orthorhombic N2 Ti4 Zn1 [Cmcm] by r²SCAN → product of λ and the phonons' mean square energy in r2SCAN 325 meV², logarithmic mean energy of the phonons that couple in r2SCAN 30.0 meV